Calculated properties

[r²SCAN] V₃MoRh₂ [Cmmm]: nearest neighbours (V–Mo) = 2.60 Å, nearest neighbours (V–Rh) = 2.62 Å
[r2SCAN+U] monoclinic lanthanum vanadite: calculated least direct gap slope with log volume = 0.94 eV, hydrostatic bulk modulus = 177 GPa
[r2SCAN+U] NaNpO2(CO3) [Pmn21]: other spins edge below the valence band top = 1.18 eV, other spins edge above the conduction band bottom = 0.26 eV
[r²SCAN] CuAlSi₂As₄ [Pmn2₁]: volume = 21.1 Å³ per atom
[r2SCAN+rVV10] CaB₅O₈(OH)·H₂O [P2₁/c]: nearest neighbours (H–O) = 0.96 Å, nearest neighbours (B–O) = 1.34 Å, nearest neighbours (Ca–O) = 2.36 Å
[vdW-DF-cx] ScZr₂Rh₄Zn [R-3m]: density of states within about 0.2 eV of the Fermi level = 0.639 states/eV per atom
[r²SCAN] ZrTaC2 [R-3m]: bulk modulus = 284 GPa
[PET-OMat-S (machine-learned potential)] CaScLi₂Ga₂ [P-3m1]: lowest optical phonon at the zone centre (negative if imaginary) = 87.64 cm⁻¹
[r2SCAN+rVV10] Ga₁₉P₇Se₁₃ [Cm]: energy above competing phases = 23 meV/atom
[r²SCAN] HfCrAl [Imma] (remark: With all its spins parallel, the crystal lies 251 meV per spin above this order in r2SCAN, which is far more than in the model. So its spins don't follow the model, and none of these values can be relied on): Curie Weiss temperature = 2190 K
[r2SCAN+rVV10 shifted to the HSE06 gap] C3H5BrCuN3S [P21/c]: refractive index at long wavelengths = 1.86, electronic permittivity = 3.46, refractive index at 589 nm = 1.92, birefringence at long wavelengths = 0.221, birefringence at 589 nm = 0.267, Abbe number = 19
[HSE06] fergusonite LaNbO4 [C2/c], F on O's site, site 8f at 0.15 0.29 0.66: transition level above valence band (+1/0) = 4.11 eV, transition level below conduction band (+1/0) = 1.26 eV, transition level above valence band (0/-1) = 4.74 eV, transition level below conduction band (0/-1) = 0.63 eV